Calculated properties

* cubic In3Ga5O12 (Ia-3d, #230): r2SCAN shifted to the HSE06 gap direct absorption onset at α = 10 μm⁻¹ 4.36 eV, α_dir(589 nm) 0.00 per μm, theoretical maximum power conversion efficiency of a 0.5 μm thick solar cell from direct absorption 0.4 %
* Fr2KGdAt6 (Fm-3m): r2SCAN+rVV10 shifted to the HSE06 gap direct absorption onset at α = 10 μm⁻¹ 4.55 eV, α_dir(589 nm) 0.00 per μm, theoretical maximum power conversion efficiency of a 0.5 μm thick solar cell from direct absorption 0.8 %
* tetragonal CsBrF (I4/mmm, #139): r2SCAN+rVV10 shifted to the HSE06 gap direct absorption onset at α = 10 μm⁻¹ 4.64 eV, α_dir(589 nm) 0.00 per μm, theoretical maximum power conversion efficiency of a 0.5 μm thick solar cell from direct absorption 0.0 %
* cubic Nd2Pt2O7 (Fd-3m, #227): r2SCAN shifted to the HSE06 gap direct absorption onset at α = 10 μm⁻¹ 4.13 eV, α_dir(589 nm) 0.00 per μm, theoretical maximum power conversion efficiency of a 0.5 μm thick solar cell from direct absorption 2.1 %